Computed values

formula, symmetry, system, theory, result
copper indium tin sulfide CuInSnS₄, I4̄, -, DFT-r2SCAN, magnetization M 0.00 μB/atom
Fr-Na-In-Bi compound Fr₂NaInBi₂, Ibam, -, r2SCAN+rVV10, Vzz(In) 2.08 ×10²¹ V/m²; η of the EFG at In 0.04; In NQCC (absolute value) 38.8 MHz; highest-frequency In NQR line 6.47 MHz; Vzz(Bi) -50.1 ×10²¹ V/m²; η of the EFG at Bi 0.00
fergusonite TaLuO₄, C2/c, magnesium atom occupying a lutetium lattice site, r2SCAN with HSE06 band edges, luminescence band width at 300 K for capture of an electron by the defect with charge 0 0.73 eV
barium gold phosphide BaAu₂P₄, Fddd, "vacancy on the phosphorus sublattice, in the growth that favours it most", r2SCAN with HSE06 band edges, formation energy with the Fermi level at midgap 1.51 eV